Simulation summary

crystal, space group, system, method, computed band gap Eg [eV]
C10H8CdN2O4S, "P-421m, tetragonal", -, HSE06, 3.40
Al2SnO5, Cmcm, -, B3LYP, 5.41
Tl2BaTe2, "R-3m, rhombohedral", -, HSE06+D3, 0.86
RbCrMo2O8, "P-3, trigonal", -, HSE06, 4.15
NaAgGa2O4, "Pc, monoclinic", -, HSE06, 2.60
CaAg2S2, "I41/amd, tetragonal", -, HSE06, 2.65
Ga3N2As, R3, -, BLYP, 0.00
calcium fluoride hydride, "Pmc21, orthorhombic", -, DD-RSH-CAM, 7.34
AgMnInS3, "P1, triclinic", -, HSE06, 1.73
Mg3HgSe4, P-43m, "+2.4% biaxial strain in the (111) plane, other dimensions held", r2SCAN0, 2.93
SrZnCr(PO4)2, "P-1, triclinic", -, HSE06, 3.66
hafnium(IV) chloride, "P2/c, monoclinic", -1% biaxial strain in the (001) plane, HSE06@PBE, 5.37
ScRuAl5, "P4/mmm, tetragonal", -, HSE06, 0.00
Li4Ba2SrCaP4, C2/m, +1.5% uniaxial strain along [100], N12-SX, 1.58
C7H2N4O4, "P21/c, monoclinic", -, HSE06, 2.19
Hf2Ni2GaSb, "I-42d, tetragonal", -, r2SCAN, 0.58